According to r²SCAN+rVV10, NdScTe<sub>3</sub> in Pnma, #62 (remark: without scattering by electrons) has a lattice thermal conductivity along the a axis at 300 K from the Boltzmann transport equation with r2SCAN of 0.82 W m-1 K-1, a κ<sub>L</sub> along b at 300 K (r2SCAN, phonon BTE) of 1.14 W m-1 K-1, a phonon thermal conductivity along the c axis at 300 K from r2SCAN Boltzmann transport calculations of 0.89 W m-1 K-1, a mean κ<sub>lat</sub> at 300 K with no phonon–isotope scattering (r2SCAN phonon BTE) of 0.96 W m-1 K-1 and a phonon thermal conductivity κ<sub>ph</sub> in the direction where it is highest, from the Boltzmann equation with r2SCAN at 300 K of 1.14 W m-1 K-1. At the r2SCAN meta-GGA level, ordered Hg<sub>0.5</sub>Zn<sub>0.5</sub>S in R3m, #160 shows a lattice thermal conductivity along the a axis at 300 K from the Boltzmann transport equation with r2SCAN of 1.96 W m-1 K-1, a κ<sub>L</sub> along b at 300 K (r2SCAN, phonon BTE) of 1.96 W m-1 K-1, a phonon thermal conductivity along the c axis at 300 K from r2SCAN Boltzmann transport calculations of 1.15 W m-1 K-1, a cutoff MFP giving half of the total lattice thermal conductivity at 300 K by the BTE with the r2SCAN meta-GGA of 9.2 nm, a mean κ<sub>lat</sub> at 300 K with no phonon–isotope scattering (r2SCAN phonon BTE) of 1.72 W m-1 K-1 and a four-phonon (4ph) share of scattering among the phonons responsible for heat transport at 300 K from the Peierls–Boltzmann equation in r2SCAN of 31.1 %. At the r2SCAN meta-GGA level, BaTe<sub>3</sub> in P-42<sub>1</sub>m, #113 shows a lattice thermal conductivity along the a axis at 300 K from the Boltzmann transport equation with r2SCAN of 0.59 W m-1 K-1, a κ<sub>L</sub> along b at 300 K (r2SCAN, phonon BTE) of 0.59 W m-1 K-1, a phonon thermal conductivity along the c axis at 300 K from r2SCAN Boltzmann transport calculations of 0.69 W m-1 K-1, a cutoff MFP giving half of the total lattice thermal conductivity at 300 K by the BTE with the r2SCAN meta-GGA of 7.2 nm, a mean κ<sub>lat</sub> at 300 K with no phonon–isotope scattering (r2SCAN phonon BTE) of 0.63 W m-1 K-1 and a four-phonon (4ph) share of scattering among the phonons responsible for heat transport at 300 K from the Peierls–Boltzmann equation in r2SCAN of 10.0 %. At the r2SCAN meta-GGA level, Ba<sub>3</sub>(AsO<sub>4</sub>)<sub>2</sub> in R-3m, #166 shows a lattice thermal conductivity along the a axis at 300 K from the Boltzmann transport equation with r2SCAN of 1.34 W m-1 K-1, a κ<sub>L</sub> along b at 300 K (r2SCAN, phonon BTE) of 1.34 W m-1 K-1, a phonon thermal conductivity along the c axis at 300 K from r2SCAN Boltzmann transport calculations of 1.64 W m-1 K-1, a cutoff MFP giving half of the total lattice thermal conductivity at 300 K by the BTE with the r2SCAN meta-GGA of 7.2 nm, a mean κ<sub>lat</sub> at 300 K with no phonon–isotope scattering (r2SCAN phonon BTE) of 1.44 W m-1 K-1 and a four-phonon (4ph) share of scattering among the phonons responsible for heat transport at 300 K from the Peierls–Boltzmann equation in r2SCAN of 25.6 %. According to r2SCAN meta-GGA, PtSnO<sub>4</sub> in I4<sub>1</sub>md, #109 has a lattice thermal conductivity along the a axis at 300 K from the Boltzmann transport equation with r2SCAN of 16.86 W m-1 K-1, a κ<sub>L</sub> along b at 300 K (r2SCAN, phonon BTE) of 16.86 W m-1 K-1, a phonon thermal conductivity along the c axis at 300 K from r2SCAN Boltzmann transport calculations of 24.90 W m-1 K-1, a cutoff MFP giving half of the total lattice thermal conductivity at 300 K by the BTE with the r2SCAN meta-GGA of 60.7 nm, a mean κ<sub>lat</sub> at 300 K with no phonon–isotope scattering (r2SCAN phonon BTE) of 19.86 W m-1 K-1 and a four-phonon (4ph) share of scattering among the phonons responsible for heat transport at 300 K from the Peierls–Boltzmann equation in r2SCAN of 15.5 %. According to r2SCAN meta-GGA, CaY<sub>4</sub>Si<sub>3</sub>O<sub>13</sub> in P6<sub>3</sub>, #173 has a lattice thermal conductivity along the a axis at 300 K from the Boltzmann transport equation with r2SCAN of 1.44 W m-1 K-1, a κ<sub>L</sub> along b at 300 K (r2SCAN, phonon BTE) of 1.44 W m-1 K-1, a phonon thermal conductivity along the c axis at 300 K from r2SCAN Boltzmann transport calculations of 1.77 W m-1 K-1, a cutoff MFP giving half of the total lattice thermal conductivity at 300 K by the BTE with the r2SCAN meta-GGA of 4.7 nm, a mean κ<sub>lat</sub> at 300 K with no phonon–isotope scattering (r2SCAN phonon BTE) of 1.56 W m-1 K-1 and a four-phonon (4ph) share of scattering among the phonons responsible for heat transport at 300 K from the Peierls–Boltzmann equation in r2SCAN of 14.8 %. At the r2SCAN meta-GGA level, Sr2PbO4-type Cd<sub>2</sub>SnO<sub>4</sub> shows a lattice thermal conductivity along the a axis at 300 K from the Boltzmann transport equation with r2SCAN of 6.08 W m-1 K-1, a κ<sub>L</sub> along b at 300 K (r2SCAN, phonon BTE) of 5.35 W m-1 K-1, a phonon thermal conductivity along the c axis at 300 K from r2SCAN Boltzmann transport calculations of 9.54 W m-1 K-1, a cutoff MFP giving half of the total lattice thermal conductivity at 300 K by the BTE with the r2SCAN meta-GGA of 32.1 nm, a mean κ<sub>lat</sub> at 300 K with no phonon–isotope scattering (r2SCAN phonon BTE) of 7.07 W m-1 K-1 and a four-phonon (4ph) share of scattering among the phonons responsible for heat transport at 300 K from the Peierls–Boltzmann equation in r2SCAN of 6.0 %. At the r²SCAN+rVV10 level, La<sub>3</sub>YSe<sub>6</sub> in R-3, #148 shows a lattice thermal conductivity along the a axis at 300 K from the Boltzmann transport equation with r2SCAN of 2.31 W m-1 K-1, a κ<sub>L</sub> along b at 300 K (r2SCAN, phonon BTE) of 2.31 W m-1 K-1, a phonon thermal conductivity along the c axis at 300 K from r2SCAN Boltzmann transport calculations of 1.79 W m-1 K-1, a cutoff MFP giving half of the total lattice thermal conductivity at 300 K by the BTE with the r2SCAN meta-GGA of 44.8 nm, a mean κ<sub>lat</sub> at 300 K with no phonon–isotope scattering (r2SCAN phonon BTE) of 2.15 W m-1 K-1 and a four-phonon (4ph) share of scattering among the phonons responsible for heat transport at 300 K from the Peierls–Boltzmann equation in r2SCAN of 7.0 %.